Calculated properties

We ran TPSS on Ga$_2$Ta (#123) and found that its density of electronic states g(E) within roughly 0.4 eV on either side of the Fermi level is 0.526 states/eV per atom. When Sr2RhPd3Sb4 (P-4m2) is calculated with r2SCAN, the absorption cross section per unit volume of a small sphere in water from 400 to 700 nm is 29 μm²/μm³ and the absorption cross section per unit volume of a small sphere in water from 700 to 1350 nm is 6.3 μm²/μm³. When a Sn-on-Bi substitution in BiBO$_3$ (bismuth orthoborate) (#14) (at the defect's most favorable μ limit) is calculated with r²SCAN with HSE06 band edges, the defect formation energy at the valence band maximum (q = 0) is 1.89 eV and the defect formation energy at the valence band maximum (q = -1) is 3.77 eV. We ran r2SCAN on Ga$_5$Mg (#155) and found that its mean atomic volume is 18.1 A^3/atom. We ran r²SCAN with HSE06 band edges on a Sb vacancy in GaIr$_2$Nb$_2$Sb (#122) (at the defect's most favorable μ limit) and found that its defect formation enthalpy with the Fermi energy at midgap is 3.80 eV. In the lab, ZnSe (cubic (Td)) shows a band gap of 2.82 eV (single crystal, direct). We ran PBEsol on ZnSe (R3m) and found that its computed VBM–CBM gap is 1.25 eV. We ran r2SCAN on PdPt7Cu4 (P-3m1) and found that its formation enthalpy is -0.13 eV/atom. We ran PBEsol on monoclinic Zn2Y2Cu2As3P (Cm, #8) (ε_biax = +2% in the (001) plane, all other strains zero) and found that its frequency of the lowest Γ-point optical mode (negative values denote imaginary frequencies) is 59.75 cm⁻¹.